Computed values

[r²SCAN] orthorhombic NpCm2N4 in Pbam, #55: nearest neighbours (Np–N) = 2.05 Å, nearest neighbours (Cm–N) = 2.37 Å
[r²SCAN+rVV10] Tl2NpCl4F2 in C2/m: nearest neighbours (Np–F) = 2.09 Å, nearest neighbours (Np–Cl) = 2.65 Å, nearest neighbours (Tl–F) = 2.79 Å
[r²SCAN+rVV10] monoclinic Ag2TeSe2S in Cc, #9: nearest neighbours (Te–S) = 2.39 Å, nearest neighbours (Ag–S) = 2.48 Å, nearest neighbours (Te–Se) = 2.57 Å
[r²SCAN] orthorhombic Ca2NiRhGa in Imm2, #44: nearest neighbours (Ni–Ga) = 2.44 Å, nearest neighbours (Rh–Ga) = 2.49 Å, nearest neighbours (Ca–Rh) = 2.98 Å
[r²SCAN] La6AuIn2 in P-62m: nearest neighbours (La–Au) = 3.08 Å, nearest neighbours (La–In) = 3.45 Å
[r²SCAN] orthorhombic NiCu3 in Imm2, #44: nearest neighbours (Cu–Cu) = 2.50 Å, nearest neighbours (Ni–Cu) = 2.50 Å
[r²SCAN] orthorhombic Nb6GaSn in Amm2, #38: nearest neighbours (Nb–Nb) = 2.78 Å, nearest neighbours (Nb–Ga) = 2.79 Å, nearest neighbours (Nb–Sn) = 2.83 Å
[r²SCAN] Zr2S in Pnnm: nearest neighbours (Zr–S) = 2.63 Å
[r²SCAN] orthorhombic Y8S11 in Cmcm, #63: nearest neighbours (Y–S) = 2.69 Å
[r²SCAN] orthorhombic CeFe3B2 in Cmmm, #65: nearest neighbours (Fe–B) = 2.10 Å, nearest neighbours (Ce–Fe) = 2.90 Å
[r²SCAN+U] trigonal AgMnVCl6 in P-31c, #163: nearest neighbours (V–Cl) = 2.40 Å, nearest neighbours (Mn–Cl) = 2.54 Å, nearest neighbours (Ag–Cl) = 2.76 Å
[r²SCAN] orthorhombic ScVB3 in Cmcm, #63: nearest neighbours (B–B) = 1.77 Å, nearest neighbours (V–B) = 2.29 Å, nearest neighbours (Sc–B) = 2.43 Å
[r²SCAN+rVV10] rhombohedral SrZrCl6 in R-3, #148: nearest neighbours (Zr–Cl) = 2.47 Å, nearest neighbours (Sr–Cl) = 2.90 Å
[r²SCAN+rVV10] monoclinic GeVSe3 in P21/m, #11: nearest neighbours (Ge–Se) = 2.46 Å, nearest neighbours (V–Se) = 2.52 Å
[r²SCAN] orthorhombic Na2MnN2 in Ibam, #72: nearest neighbours (Mn–N) = 1.84 Å, nearest neighbours (Na–N) = 2.38 Å
[r²SCAN] orthorhombic NiRuIr in Imm2, #44: nearest neighbours (Ru–Ir) = 2.59 Å, nearest neighbours (Ni–Ir) = 2.60 Å
[r²SCAN] orthorhombic Ti6Co5Ir in Immm, #71: nearest neighbours (Ti–Co) = 2.58 Å, nearest neighbours (Ti–Ir) = 2.63 Å
[r²SCAN+U] rhombohedral InAlCr2O6 in R3, #146: nearest neighbours (Al–O) = 1.90 Å, nearest neighbours (Cr–O) = 1.97 Å, nearest neighbours (In–O) = 2.07 Å
[r²SCAN+rVV10] Ba2RhGe in R3m: nearest neighbours (Rh–Ge) = 2.52 Å, nearest neighbours (Ba–Ge) = 3.32 Å, nearest neighbours (Ba–Rh) = 3.32 Å
[r²SCAN] monoclinic ScZn4Al in C2/m, #12: nearest neighbours (Zn–Zn) = 2.50 Å, nearest neighbours (Zn–Al) = 2.72 Å, nearest neighbours (Sc–Zn) = 2.87 Å
[r²SCAN+rVV10] rhombohedral In6GeBr8 in R-3, #148: nearest neighbours (Ge–Br) = 2.79 Å, nearest neighbours (In–Br) = 3.02 Å
[r²SCAN+rVV10] C14H14Zr in Cc: nearest neighbours (C–H) = 1.08 Å, nearest neighbours (C–C) = 1.25 Å, nearest neighbours (Zr–C) = 2.31 Å
[r²SCAN+rVV10] monoclinic CsYGeS4 in P21/m, #11: nearest neighbours (Ge–S) = 2.18 Å, nearest neighbours (Y–S) = 2.74 Å, nearest neighbours (Cs–S) = 3.36 Å
[r²SCAN] HfMnSi2 in Pbam: nearest neighbours (Si–Si) = 2.35 Å, nearest neighbours (Mn–Si) = 2.36 Å, nearest neighbours (Hf–Si) = 2.69 Å
[r²SCAN] NaRa4B3N6 in Im-3m: nearest neighbours (B–N) = 1.35 Å, nearest neighbours (Na–N) = 2.71 Å, nearest neighbours (Ra–N) = 2.95 Å
[r²SCAN] trigonal MgZn2F6 in P-31m, #162: nearest neighbours (Mg–F) = 2.02 Å, nearest neighbours (Zn–F) = 2.03 Å
[r²SCAN] monoclinic potassium lutetium pyrophosphate (KLuP2O7) in P21/c, #14: nearest neighbours (P–O) = 1.50 Å, nearest neighbours (Lu–O) = 2.15 Å, nearest neighbours (K–O) = 2.76 Å
[r²SCAN] monoclinic Co2Ni5Rh5 in C2/m, #12: nearest neighbours (Co–Rh) = 2.51 Å, nearest neighbours (Co–Ni) = 2.54 Å, nearest neighbours (Ni–Rh) = 2.55 Å, nearest neighbours (Ni–Ni) = 2.56 Å
[r²SCAN+rVV10] TlLuS2 in P63/mmc: nearest neighbours (Lu–S) = 2.68 Å, nearest neighbours (Tl–S) = 3.20 Å
[r²SCAN+U] CaTi2O4 in Cmcm: nearest neighbours (Ti–O) = 1.96 Å, nearest neighbours (Ca–O) = 2.33 Å
[r²SCAN] monoclinic Ti2Pt4Cu3 in C2/m, #12: nearest neighbours (Cu–Cu) = 2.61 Å, nearest neighbours (Ti–Cu) = 2.63 Å, nearest neighbours (Ti–Pt) = 2.63 Å, nearest neighbours (Pt–Cu) = 2.64 Å
[r²SCAN] tetragonal Nb5VSn2 in P-4m2, #115: nearest neighbours (Nb–Nb) = 2.60 Å, nearest neighbours (Nb–V) = 2.65 Å, nearest neighbours (V–Sn) = 2.92 Å